r²SCAN predicts that orthorhombic DyNiGe (space group Pnma) has an energy above the hull (EAH) of 0.0 meV atom⁻¹, a density of states at the Fermi energy of 0.55 per eV per atom, an unenhanced Sommerfeld coefficient γ of 3.93 mJ/(mol K²) and a ρ of 9.31 g/cc. PBEsol+DMFT predicts that CuAl2-type Ta2Ni has an electronic specific-heat coefficient γ of 7.938 mJ/(mol K²). PBEsol+DMFT gives tetragonal Hf3TiCN3 (space group P4mm) an electronic specific-heat coefficient γ of 6.760 mJ/(mol K²). r²SCAN gives orthorhombic NbW2B4 (space group Immm) an energy above the hull (EAH) of 8 meV atom⁻¹, a cohesive energy Ec of 7.27 eV per atom, a density of states at the Fermi energy of 0.30 per eV per atom, an unenhanced Sommerfeld coefficient γ of 5.04 mJ/(mol K²), a ρ of 12.14 g/cc and an energy of formation including the spin-orbit interaction of -0.518 eV per atom. a learned potential, harmonic, on a structure that the potential relaxed and DFT didn't gives chalcopyrite silver gallium selenide (AgGaSe2) (element: Se) an edge ratio ν_high/ν_low of the lowest-lying vibrational band gap predicted by an ML potential (1 for a gapless spectrum) of 1.05, a MLIP zero-point energy E_ZPE of 27.0 meV atom⁻¹, a MLIP vibrational entropy S_vib at 298 K of 160.0 J/(mol K), a Se phonon band center (MLIP) of 161 cm^-1 and an rms displacement of Se along one axis at 298 K from a machine-learned potential of 0.123 Å. When it is measured, the standard entropy is 159.6 J/(mol K) (298 K, EMF). r²SCAN gives monoclinic Ba4Rh2In3 (space group C2/m) an energy above the hull (EAH) of 23 meV atom⁻¹, a cohesive energy Ec of 3.38 eV per atom, a density of states at the Fermi energy of 0.58 per eV per atom, an unenhanced Sommerfeld coefficient γ of 12.42 mJ/(mol K²) and a ρ of 6.08 g/cc. r²SCAN gives tetragonal SrNiRhAs2 (space group P4/nmm) an energy above the hull (EAH) of 6 meV atom⁻¹, a cohesive energy Ec of 4.33 eV per atom, a density of states at the Fermi energy of 0.68 per eV per atom, an unenhanced Sommerfeld coefficient γ of 7.95 mJ/(mol K²) and a ρ of 7.49 g/cc. r2SCAN+rVV10 gives trigonal LaPtSb (space group P3m1) an energy above the hull (EAH) of 14 meV atom⁻¹, a cohesive energy Ec of 5.69 eV per atom, a density of states at the Fermi energy of 0.41 per eV per atom, an unenhanced Sommerfeld coefficient γ of 2.88 mJ/(mol K²), a ρ of 9.99 g/cc and an energy of formation including the spin-orbit interaction of -1.290 eV per atom. PBEsol+DMFT gives monoclinic LaLuCu2O5 (space group Cm) (uniaxial strain ε = +3.6% along [010]) an electronic specific-heat coefficient γ of 10.854 mJ/(mol K²). r²SCAN predicts that amorphous Fe78Co12Zr10 (remark: a learned potential made the glass; some cells are partly ordered) has a phonon entropy Sph (T = 300 K) of 3.64 k_B per atom and a zero-point energy of 35.5 meV atom⁻¹. r2SCAN, quasi-harmonic to first order, at constant pressure, with the electrons' part, if any predicts that HfZr2C2 (space group C2/c) has a CP (r²SCAN, T = 300 K) of 103.0 J/(mol K). r²SCAN gives alpha-MgPd3 (space group I4/mmm) a 50 K vibrational entropy of 14.0 J/(mol K), a 100 K vibrational entropy of 48.0 J/(mol K), a 200 K vibrational entropy of 102.4 J/(mol K), a 298 K vibrational entropy of 139.2 J/(mol K), a 600 K vibrational entropy of 206.8 J/(mol K) and a 1000 K vibrational entropy of 257.6 J/(mol K). r²SCAN predicts that tetragonal Sc3Au5 (space group P4/mmm) has an energy above the hull (EAH) of 9 meV atom⁻¹, a cohesive energy Ec of 4.51 eV per atom, a density of states at the Fermi energy of 0.45 per eV per atom, an unenhanced Sommerfeld coefficient γ of 8.40 mJ/(mol K²), a ρ of 12.5 g/cc and an energy of formation including the spin-orbit interaction of -0.884 eV per atom. r²SCAN gives monoclinic Sc2Pd2Zn3 (space group C2/m) an energy above the hull (EAH) of 14 meV atom⁻¹, a cohesive energy Ec of 3.59 eV per atom, a density of states at the Fermi energy of 0.53 per eV per atom, an unenhanced Sommerfeld coefficient γ of 8.82 mJ/(mol K²) and a ρ of 7.07 g/cc. r2SCAN+rVV10 predicts that monoclinic RbGa2Br8 (space group C2/m) has an energy above the hull (EAH) of 80 meV atom⁻¹, a cohesive energy Ec of 2.70 eV per atom, a density of states at the Fermi energy of 0.29 per eV per atom, an unenhanced Sommerfeld coefficient γ of 7.6 mJ/(mol K²) and a ρ of 3.84 g/cc. PBEsol+DMFT predicts that rhombohedral Ru3CuCo3 (space group R3m) has an electronic specific-heat coefficient γ of 38.052 mJ/(mol K²). r²SCAN predicts that orthorhombic ZrTiSi2O8 (space group Immm) has a lowest zone-centre optic mode frequency (negative when imaginary) of 47.98 cm^-1, an isotropically averaged linear thermal expansion coefficient (TEC) at room temperature of 4.878 ×10⁻⁶ K⁻¹, a Grüneisen constant γ at room temperature of 1.305, a Cp(300 K) of 204.2 J/(mol K) and a S(298.15 K) of 159.6 J/(mol K). r²SCAN gives orthorhombic lithium aluminum selenide (LiAlSe2) (space group Pna2_1) a 50 K vibrational entropy of 14.4 J/(mol K), a 100 K vibrational entropy of 39.6 J/(mol K), a 200 K vibrational entropy of 84.0 J/(mol K), a 298 K vibrational entropy of 117.2 J/(mol K), a 600 K vibrational entropy of 182.8 J/(mol K) and a 1000 K vibrational entropy of 232.4 J/(mol K). r²SCAN predicts that Sc2AuZn3 (space group Pmm2) has an energy above the hull (EAH) of 13 meV atom⁻¹, a cohesive energy Ec of 3.17 eV per atom, a density of states at the Fermi energy of 0.50 per eV per atom, an unenhanced Sommerfeld coefficient γ of 7.14 mJ/(mol K²), a ρ of 7.61 g/cc and an energy of formation including the spin-orbit interaction of -0.541 eV per atom. r²SCAN predicts that cubic Mo3As7 (space group Im-3m) has an energy above the hull (EAH) of 82 meV atom⁻¹, a cohesive energy Ec of 3.86 eV per atom, a density of states at the Fermi energy of 0.56 per eV per atom, an unenhanced Sommerfeld coefficient γ of 13.1 mJ/(mol K²) and a ρ of 7.71 g/cc. r²SCAN gives tetragonal Zr3TiPd2 (space group P4mm) an energy above the hull (EAH) of 19 meV atom⁻¹, a cohesive energy Ec of 5.45 eV per atom, a density of states at the Fermi energy of 0.67 per eV per atom, an unenhanced Sommerfeld coefficient γ of 9.54 mJ/(mol K²) and a ρ of 7.78 g/cc. r2SCAN+rVV10 predicts that melt-quenched amorphous Si5P15Te50S30 (remark: a learned potential made the glass; the alloy has partly unmixed) has a phonon entropy Sph (T = 300 K) of 4.80 k_B per atom and a zero-point energy of 33.1 meV atom⁻¹. r2SCAN+rVV10 predicts that BaLaRh2Sb2 (space group P-3m1) has an energy above the hull (EAH) of 95 meV atom⁻¹, a cohesive energy Ec of 4.87 eV per atom, a density of states at the Fermi energy of 0.76 per eV per atom, an unenhanced Sommerfeld coefficient γ of 10.80 mJ/(mol K²), a ρ of 7.49 g/cc and an energy of formation including the spin-orbit interaction of -0.925 eV per atom. r²SCAN predicts that orthorhombic La5Sn11 (space group Immm) has an energy above the hull (EAH) of 24 meV atom⁻¹, a cohesive energy Ec of 4.14 eV per atom, a density of states at the Fermi energy of 0.47 per eV per atom, an unenhanced Sommerfeld coefficient γ of 17.6 mJ/(mol K²), a ρ of 7.02 g/cc and an energy of formation including the spin-orbit interaction of -0.669 eV per atom.